Computed values

At the r²SCAN level, LaCeSbO2 [I4mm] shows a formation energy relative to the convex hull of 0.0 meV atom⁻¹, a cohesive energy of the solid of 6.18 eV atom⁻¹, a total density of states (TDOS) at EF of 0.50 per eV per atom, a γ_band of 5.95 mJ/(mol K²), a crystal density of 6.63 g cm⁻³ and a formation energy E_f calculated with spin–orbit coupling (SOC) of -2.954 eV atom⁻¹.

At the r2SCAN+rVV10 level, BaAgCuBr5 [C2/c] shows a formation energy relative to the convex hull of 65 meV atom⁻¹, a cohesive energy of the solid of 3.28 eV atom⁻¹, a total density of states (TDOS) at EF of 0.31 per eV per atom, a γ_band of 5.84 mJ/(mol K²) and a crystal density of 4.89 g cm⁻³.

At the r2SCAN, harmonic level, ZrTa2C3 [P-3m1] shows an ω_upper/ω_lower of the lowest phonon gap (r2SCAN, 1 if none) of 1.8, a phonon zero-point energy computed with the r2SCAN functional of 69.6 meV atom⁻¹ and an entropy of lattice vibrations at 298 K at the r2SCAN level of 117.0 J/(mol K).

At the r²SCAN level, Sr2RhPtSn4 [Amm2] shows a formation energy relative to the convex hull of 8 meV atom⁻¹, a cohesive energy of the solid of 4.21 eV atom⁻¹, a total density of states (TDOS) at EF of 0.37 per eV per atom, a γ_band of 6.96 mJ/(mol K²), a crystal density of 7.92 g cm⁻³ and a formation energy E_f calculated with spin–orbit coupling (SOC) of -0.730 eV atom⁻¹.

At the r2SCAN+rVV10 level, Al2TeSe2 [I4_1md] shows a Cv (T = 50 K) of 40.0 J/(mol K), a Cv (T = 100 K) of 70.5 J/(mol K), a Cv (T = 200 K) of 101.5 J/(mol K), a Cv (T = 298 K) of 113.0 J/(mol K), a Cv (T = 600 K) of 121.5 J/(mol K) and a Cv (T = 1000 K) of 123.5 J/(mol K).

According to PBEsol+DMFT, ZrPdAuTl [F-43m] has a Sommerfeld coefficient of 3.568 mJ/(mol K²).

According to r2SCAN+rVV10, a-SiLaOxNy (Si:La = 78:22, O:N = 53:47) (remark: a learned potential made the glass) has a phonon contribution to the entropy at 300 K of 1.76 k_B per atom and a zero-point energy per atom of 96.9 meV atom⁻¹.

According to PBEsol+DMFT, WMo3C4 [Pmn21] has a Sommerfeld coefficient of 3.768 mJ/(mol K²).

At the r2SCAN+rVV10 level, Ba6Te3SeBr2 [C2/m] shows a formation energy relative to the convex hull of 10 meV atom⁻¹, a cohesive energy of the solid of 4.31 eV atom⁻¹, a total density of states (TDOS) at EF of 0.35 per eV per atom, a γ_band of 10.0 mJ/(mol K²), a crystal density of 5.11 g cm⁻³ and a formation energy E_f calculated with spin–orbit coupling (SOC) of -2.094 eV atom⁻¹.

At the PBEsol+DMFT level, FeIr3 [I4/mmm] shows a Sommerfeld coefficient of 26.440 mJ/(mol K²).

At the PBEsol+DMFT level, TiVPtS6 [Cm] (biaxial ε∥ = -1%, (010) plane) shows a Sommerfeld coefficient of 35.127 mJ/(mol K²).

According to PBEsol+DMFT, CoNiW2P4 [P-3m1] has a Sommerfeld coefficient of 7.488 mJ/(mol K²).

At the r²SCAN level, SrCa5Cd4 [P4/mmm] shows a formation energy relative to the convex hull of 14 meV atom⁻¹, a cohesive energy of the solid of 1.94 eV atom⁻¹, a total density of states (TDOS) at EF of 0.74 per eV per atom, a γ_band of 17.4 mJ/(mol K²) and a crystal density of 3.84 g cm⁻³.

According to r²SCAN, YbB2O4 [Pbcn] has a formation energy relative to the convex hull of 30 meV atom⁻¹, a cohesive energy of the solid of 6.53 eV atom⁻¹, a total density of states (TDOS) at EF of 0.09 per eV per atom, a γ_band of 1.54 mJ/(mol K²), a crystal density of 5.50 g cm⁻³ and a formation energy E_f calculated with spin–orbit coupling (SOC) of -2.830 eV atom⁻¹.

At the r²SCAN level, Sc4GeSiC [Cmcm] shows a formation energy relative to the convex hull of 26 meV atom⁻¹, a cohesive energy of the solid of 5.44 eV atom⁻¹, a total density of states (TDOS) at EF of 0.08 per eV per atom, a γ_band of 1.33 mJ/(mol K²) and a crystal density of 3.68 g cm⁻³.

According to r²SCAN, MoMn2P [Cmcm] has a formation energy relative to the convex hull of 29 meV atom⁻¹, a cohesive energy of the solid of 4.25 eV atom⁻¹, a total density of states (TDOS) at EF of 0.59 per eV per atom, a γ_band of 5.60 mJ/(mol K²) and a crystal density of 7.63 g cm⁻³.